Task: estimate the r2SCAN result for Ca3Co2O6 (C2/m).
Answer: density 4.14 g/cm³, energy above competing phases 138 meV/atom and cohesive energy 5.25 eV/atom

Q: What does r²SCAN+rVV10 give for monoclinic lithium hexachloroindate?
A: The density is 2.82 g/cm³, the energy above competing phases is 21 meV/atom and the cohesive energy is 3.38 eV/atom.